DFT results

optB88-vdW gives antiperovskite Ca3AuN a cell volume (5 atoms) of 110.1 Å³.
r2SCAN meta-GGA predicts that ThZr2 [P6/mmm, No. 191] has a cell volume (Z = 1) of 80.85 Å³.
r2SCAN meta-GGA gives La12Fe3In2 [I4/mmm] a cell volume (Z = 2) of 1090 Å³.
TM predicts that TiNbN2 [Pmm2, No. 25] has a unit cell volume (4 atoms) of 41.13 Å³.
r2SCAN+U+rVV10 predicts that Cs3W2Cl9 [P63/mmc, No. 194] has a unit cell volume of 812.3 Å³, a number of formula units Z of 2 and a volume per atom of 29.01 Å³.
DFT-LDA predicts that CoNi4 [I4/mmm] has a unit cell volume of 100.2 Å³ and a number of formula units Z of 2.
MACE-MPA-0+D3(BJ) (machine-learned potential) predicts that lonsdaleite germanium has a unit-cell volume of 91.93 Å³, a number of atoms in the cell of 4 and a volume per atom of 22.98 Å³.
SevenNet-0 (machine-learned potential) predicts that Sn6S5Te [C2/m, No. 12] has a conventional cell volume (24 atoms) of 639.7 Å³.
MACE-MPA-0 (machine-learned potential) predicts that Sn2GePb7 [R3m] has a unit cell volume (hexagonal axes) of 1170 Å³, a number of atoms in the cell of 30 and a volume per atom of 39.01 Å³.
DFT (PBEsol) gives NbMoCuAl3 [P63mc, No. 186] a unit cell volume of 171.6 Å³ and a number of formula units Z of 2.
PET-MAD-S 1.6+D3(BJ) (machine-learned potential) gives C7H3ClN2O2 [P-1] a unit-cell volume (30 atoms) of 373.9 Å³ and a volume per atom of 12.46 Å³.
DFT (PBEsol) predicts that Bi3O4Cl [P4/mmm, No. 123] has a unit cell volume (8 atoms) of 137.1 Å³.